Calculated properties

| crystal | space group | system | theory | hole eff. mass (directional harmonic avg.) [m_e] |
|---|---|---|---|---|
| monoclinic MgCu2SiSSe3 | Cm | (001) in-plane biaxial strain of +0.8% | SCAN+rVV10 | 0.516 |